Q: What does DFT-r2SCAN give for the (11-20) surface of rhombohedral LiGaAlSiSb [R3m]?
A: The specific surface energy is 0.7 J/m2.

Task: estimate the vdW-DF2 result for the (100) surface of tetragonal CoPt8 [I4/mmm] (12.4 Å film) (remark: doubtful: it includes the strain energy of another functional's geometry).
Answer: specific surface energy 1.3 J/m2